Q: What does PBEsol give for Mg4Al4Si3 [Immm]?
A: The unit cell volume is 396.4 Å³ and the number of atoms in the cell is 22.

Q: What does PBE+D3(BJ) give for SnSTe [P-3m1]?
A: The unit cell volume is 160.5 Å³ and the number of atoms in the cell is 6.

Task: estimate the PBE+D3(BJ) result for YBr3 [C2/m].
Answer: unit cell volume (16 atoms) 550.3 Å³ and volume per atom 34.39 Å³

Task: estimate the r2SCAN result for Ba4YBi2TaO12 [P2/m].
Answer: unit cell volume 316.4 Å³ and number of formula units Z 1

Q: What does PBEsol give for TaRuIrCo [Pmmm]?
A: The unit cell volume (4 atoms) is 54.33 Å³.

Task: estimate the HSE06 result for CuGaSnSe4 [I-4].
Answer: unit cell volume 355.7 Å³ and number of formula units Z 2

Q: What does PBEsol give for TiAuAg2 [P4/mmm]?
A: The unit cell volume is 66.95 Å³ and the number of atoms in the cell is 4.

Q: What does r2SCAN give for MnRu3 [Pm-3m]?
A: The unit cell volume is 54.40 Å³ and the number of atoms in the cell is 4.

Task: estimate the PET-OMat-S (machine-learned potential) result for LaY2RhPd2Sn3 [Amm2].
Answer: unit cell volume (18 atoms) 405.1 Å³

Q: What does r2SCAN give for WIr2 [Fd-3m]?
A: The unit cell volume (Z = 8) is 368.2 Å³ and the volume per atom is 15.34 Å³.

Task: estimate the PBE result for GeSb2S4 [I-4m2].
Answer: unit cell volume 329.0 Å³, number of atoms in the cell 14 and volume per atom 23.50 Å³

Q: What does r2SCAN give for LiScIrGa [F-43m]?
A: The unit cell volume (Z = 4) is 244.6 Å³.

Q: What does r2SCAN give for Mg2Rh3Sn2 [R3m]?
A: The unit cell volume (hexagonal axes) is 365.0 Å³, the number of atoms in the cell is 21 and the volume per atom is 17.38 Å³.

Q: What does r2SCAN give for Y3Co2Pt [P4/mmm]?
A: The unit cell volume (Z = 1) is 120.4 Å³ and the volume per atom is 20.06 Å³.

Q: What does HSE06 give for Cu2HgGeTe3S [Cm]?
A: The unit cell volume is 423.4 Å³ and the number of formula units Z is 2.

Task: estimate the HSE06 result for Ru3ZnSi4 [P-4n2].
Answer: unit cell volume (Z = 4) 427.8 Å³

Task: estimate the r2SCAN result for CsPb7 [R-3m].
Answer: unit cell volume (hexagonal axes, Z = 6) 1793 Å³

Task: estimate the r2SCAN+U result for Mg2MoO4 [P4122].
Answer: unit cell volume 315.3 Å³ and number of formula units Z 4

Task: estimate the r2SCAN result for Ag12In3Sn [P4/mmm].
Answer: unit cell volume (Z = 1) 295.7 Å³

Task: estimate the B3LYP result for Li2In2SiS6 [Cc].
Answer: unit cell volume 1041 Å³ and number of atoms in the cell 44

Q: What does r2SCAN give for TlBi [Pm-3m]?
A: The unit cell volume (2 atoms) is 61.85 Å³.

Q: What does r2SCAN give for Mg2Pd5Ag3Au2 [Cm]?
A: The unit cell volume is 386.8 Å³ and the number of atoms in the cell is 24.

Q: What does r2SCAN give for Mn3Ru2RhSi3 [Amm2]?
A: The unit cell volume is 245.0 Å³ and the number of formula units Z is 2.

Q: What does PET-OMat-S (machine-learned potential) give for Bi2O2S [Pnnm]?
A: The unit cell volume (Z = 2) is 184.4 Å³ and the volume per atom is 18.44 Å³.